First-principles data

Nb2Rh2InBi [I-42d] by r2SCAN → mh* (ab plane) 0.34 m0, mh* (∥ c) 1.5 m0
MgRuTaO6 [P4_2nm] by r2SCAN → me* (DOS) 2.9 m0, 300 K effective density of conduction-band states NC 1.2e+20 cm⁻³, spacing of the two lowest conduction bands in the spin channel of the CBM 0.06 eV, effective mass of holes 3.3 m0, density of states effective mass of holes 7.4 m0, valence band effective density of states Nv at 300 K 5e+20 cm⁻³
Pb4CdSeS2Te2 [C2/m] by PBEsol → reciprocal of the direction-averaged inverse hole effective mass 0.294 m0, mixing enthalpy with respect to R-3m Pb4CdSe3Te2 and R-3m Pb4CdS3Te2 0.478 meV/atom
SnP3O9 [P312], hole carriers by r2SCAN + spin-orbit coupling (remark: The holes are so heavy that they may hop rather than move in bands, which the calculation assumes) → thermopower at 600 K for a doping level of 1e+18 cm⁻³ 731 μV K⁻¹, thermopower at 600 K for a doping level of 1e+19 cm⁻³ 533 μV K⁻¹, thermopower at 600 K for a doping level of 1e+20 cm⁻³ 333 μV K⁻¹, thermopower at 600 K for a doping level of 1e+21 cm⁻³ 116 μV K⁻¹
BaMnSi2S6 [C2/c] by r2SCAN → max. phonon frequency 629 cm⁻¹, ωLO,max at Γ 610 cm⁻¹, average phonon wavenumber 240 cm⁻¹, Debye temperature from the mean phonon frequency 461 K, largest phonon band gap 59 cm⁻¹, zero-point vibrational energy 44.7 meV/atom
CuZn2SbSe4 [I-42m] by r2SCAN+rVV10 → Bader partial charge averaged over Cu sites 0.42 e, Bader partial charge averaged over Zn sites 0.82 e, Bader partial charge averaged over Sb sites 0.95 e, Bader partial charge averaged over Se sites -0.75 e
matlockite-type BiOCl, Pb on the Bi site by HSE06 (remark: further charges may be stable) → E(+1/-1) - E_VBM 0.83 eV, E_CBM - E(+1/-1) 2.75 eV
Sr2Zn2O2SeS [P3m1], S-site vacancy by r2SCAN with HSE06 band edges → FWHM at 300 K of the luminescence from hole capture by a centre of charge +1 0.54 eV
cubic Ir(111)/tetragonal MnAl(101) interface by r2SCAN+rVV10 → work of separation (WoS) 5.19 J/m², shortest film–substrate distance 2.59 Å, work function of Ir minus that of MnAl 0.91 eV
Mn2IrCo2NiGa2 [P-4m2], Cu substituting for Co (site 1 of 2), 1 in 8 by r2SCAN → unit cell dimension a 4.138 Å, lattice constant c 5.828 Å, mean dopant–neighbour distance over the 8 closest atoms 2.531 Å, change in average atomic volume 0.959 %
Zr4GeC2Se [P-6m2] by PBEsol → c33 291.4 GPa, c44 126.4 GPa, VRH Poisson's ratio 0.228, longitudinal acoustic velocity (polycrystalline average) 6.544 km s⁻¹, transverse wave speed cT in a polycrystalline solid 3.883 km s⁻¹, Debye temperature from elastic constants 507.2 K
SrAg2PbS4 [I-42m], +1.5% uniaxial strain along [100] by HISS (remark: doubtful: the cells may differ in a second way, such as a distortion that only some of them made, so their differences needn't come from the stated change) → lowest ω_opt(Γ) (< 0 if imaginary) -93.58 cm⁻¹
Sc3InSe6 [C222] by r2SCAN+rVV10 → calculated minimum direct band gap 0.90 eV
La3Zn2Ga [P4/mmm], -1.5% biaxial strain in the (100) plane by PBEsol → lowest ω_opt(Γ) (< 0 if imaginary) 61.07 cm⁻¹
KGe2Se4 [Cm] by r2SCAN + spin-orbit coupling → VB spin splitting 110 meV, valence-band spin-splitting coefficient α 0.64 eV Å, spin splitting ΔCB 22 meV
BaCaPBr [R-3m] by PET-OMat-S (machine-learned potential) (remark: doubtful: it relaxed to a cell whose proportions differ from the given one's by over 8%) → V/N 36.5 Å³/atom
ScNaS2 [R-3m] by HSE06 → calculated bandgap energy 2.75 eV
(010)-oriented ScZr2P surface [Cmcm], 10.4 Å film by r2SCAN → mean distance to the closest neighbouring atom 2.702 Å, distance between the top and bottom atomic planes of the slab 9.170 Å, shortest interatomic distance d_min 2.679 Å
Cs2LiEuI6 [Fm-3m] by HSE06 → calculated bandgap energy 0.28 eV
RhSnSbO6 [P42nm], holes by HSE06 + spin-orbit coupling (remark: The holes are so heavy that they may hop rather than move in bands, which the calculation assumes) → thermopower at 600 K for a doping level of 1e+18 cm⁻³ 837 μV K⁻¹, thermopower at 600 K for a doping level of 1e+19 cm⁻³ 638 μV K⁻¹, thermopower at 600 K for a doping level of 1e+20 cm⁻³ 440 μV K⁻¹, thermopower at 600 K for a doping level of 1e+21 cm⁻³ 240 μV K⁻¹
BeO [F-43m], Cl on the O site, 1 in 27 by r2SCAN → unit cell dimension a 3.840 Å, mean dopant–neighbour distance over the 4 closest atoms 1.987 Å, change in average atomic volume 3.523 %
(10-10)-oriented Nb2CAs MAX phase surface, top layer As (out of Nb2As), then 2 Nb (out of Nb2As) and 2 C by r2SCAN → γ_surf 1.78 J/m²
AgHg2BSe4 [I-4] by HSE06 + spin-orbit coupling → undoped thermopower at 300 K with ∇T along a -719 μV K⁻¹, undoped thermopower at 600 K with ∇T along a -421 μV K⁻¹, undoped thermopower at 900 K with ∇T along a -280 μV K⁻¹, intrinsic Seebeck coefficient along the c axis at 300 K -714 μV K⁻¹, intrinsic Seebeck coefficient along the c axis at 600 K -362 μV K⁻¹, intrinsic Seebeck coefficient along the c axis at 900 K -240 μV K⁻¹
Eu2CrSnO6 [Fm-3m] by HSE06 → calculated Eg (one spin channel) 5.91 eV
Pb2HgF6 [Immm] by r2SCAN → 2p-projected electron count per F site in the occupied bands 5.6, band center ε_2p − E_VBM of occupied F states -2.65 eV
Sr2Mg2Ni15 [R-3m] by r2SCAN → Sr-4d N(EF) per eV per Sr atom 0.20, Ni-3d N(EF) per eV per Ni atom 1.05
YRuIrSi2 [I-4m2] by r2SCAN → Bader partial charge averaged over Y sites 1.80 e, Bader partial charge averaged over Ru sites -1.01 e, Bader partial charge averaged over Ir sites -1.89 e, Bader partial charge averaged over Si sites 0.55 e
ZnBeTe2 [P-4m2] by r2SCAN+rVV10 → max. phonon frequency 484 cm⁻¹, ωLO,max at Γ 484 cm⁻¹, average phonon wavenumber 199 cm⁻¹, Debye temperature from the mean phonon frequency 383 K, largest phonon band gap 152 cm⁻¹, zero-point vibrational energy 37.1 meV/atom
Na2LaTmTe4 [P2/m] by r2SCAN+rVV10 → ΔEf -1.58 eV per atom
Rb2BiPuO6 [Fm-3m] by r2SCAN → magnetization M 0.00 μ_B/atom
Ga2Al3O8 [C2/m] by TASK → average DOS within approximately ±0.4 eV of the Fermi level 0.384 states/eV per atom
WGeSi [I4mm] by HSE06 (remark: without LO-TO splitting) → highest Γ-point phonon frequency 392 cm⁻¹